At the Boltzmann equation in PET-MAD, on a structure that the potential relaxed and DFT didn't level, Cs4Zn6Ga4SnBi12 in I-43m (temperature: 300) shows an average phonon thermal conductivity at room temperature from Boltzmann transport with an ML potential of 1.05 W/(m K), a lattice thermal conductivity (LTC) along the highest-LTC direction, MLFF-based BTE, 300 K of 1.05 W/(m K), a lowest principal lattice thermal conductivity (LTC) at room temperature from a phonon BTE calculation with a machine learning potential (MLP) of 1.05 W/(m K), a lattice thermal conductivity anisotropy ratio κ_max/κ_min at room temperature (BTE, machine-learned potential) of 1.00, an average isotopically pure lattice thermal conductivity at room temperature (BTE, machine-learning potential) of 1.05 W/(m K) and an average phonon linewidth as a percentage of frequency at room temperature from a BTE calculation with a machine learning potential (MLP) of 2.20 %.

At the Boltzmann equation in PET-MAD, on a structure that the potential relaxed and DFT didn't level, AgGaGe2P4 in I-4 (temperature: 300, grain: 50) shows an average phonon thermal conductivity at room temperature from Boltzmann transport with an ML potential of 12.84 W/(m K), a lattice thermal conductivity (LTC) along the highest-LTC direction, MLFF-based BTE, 300 K of 13.62 W/(m K), a lowest principal lattice thermal conductivity (LTC) at room temperature from a phonon BTE calculation with a machine learning potential (MLP) of 11.27 W/(m K), a lattice thermal conductivity anisotropy ratio κ_max/κ_min at room temperature (BTE, machine-learned potential) of 1.21, an average isotopically pure lattice thermal conductivity at room temperature (BTE, machine-learning potential) of 13.18 W/(m K) and an average phonon linewidth as a percentage of frequency at room temperature from a BTE calculation with a machine learning potential (MLP) of 0.74 %.